[MACE-MPA-0 (machine-learned potential)] V3Cr6Mo3Ge4 (P1): conventional cell volume = 212.6 Å³, number of atoms in the cell = 16, volume per atom = 13.29 Å³
[MACE-MPA-0 (machine-learned potential)] Na2Zn3Te4 (P-43m): conventional cell volume (9 atoms) = 283.2 Å³, volume per atom = 31.46 Å³
[r2SCAN+U] Tl2MnO3 (C2/c): conventional cell volume (24 atoms) = 397.7 Å³
[r2SCAN+rVV10] orthorhombic perovskite scandium aluminate: conventional cell volume (Z = 4) = 184.4 Å³, volume per atom = 9.220 Å³
[OFR2] Sc5Ga3N8 (Pmmm): conventional cell volume (16 atoms) = 171.4 Å³
[DFT-r2SCAN] RbTeF5 (Pnma): conventional cell volume (56 atoms) = 994.0 Å³, volume per atom = 17.75 Å³
[r2SCAN+U] Fe7RuO12 (R3): conventional cell volume (hexagonal axes) = 612.6 Å³, number of atoms in the cell = 60
[DFT-r2SCAN] L10 CoNi (P4/mmm): conventional cell volume = 21.22 Å³, number of atoms in the cell = 2
[DFT-r2SCAN] Cs12Cu11O12 (C2): conventional cell volume = 1810 Å³, number of atoms in the cell = 70
[DFT-r2SCAN] RuPt2 (I4/mmm): conventional cell volume = 88.20 Å³, number of atoms in the cell = 6, volume per atom = 14.70 Å³
[DFT-r2SCAN] MnGa4 (Im-3m): conventional cell volume (10 atoms) = 173.0 Å³, volume per atom = 17.30 Å³
[DFT-r2SCAN] PbSn2HgS4 (Cmmm): conventional cell volume = 385.4 Å³, number of formula units Z = 2
[optPBE-vdW] CaTlInCl4 (Cm): conventional cell volume (14 atoms) = 423.4 Å³
[BLYP] BaCa2La (P4/mmm) (remark: doubtful: it relaxed to a cell whose proportions differ from the given one's by over 8%): conventional cell volume (4 atoms) = 179.3 Å³
[r2SCAN+U+rVV10] CsMoH2Cl8 (P-1): conventional cell volume = 294.2 Å³, number of formula units Z = 1, volume per atom = 24.52 Å³
[r2SCAN+rVV10] Ta4NiPd5 (Cmmm): conventional cell volume = 306.2 Å³, number of formula units Z = 2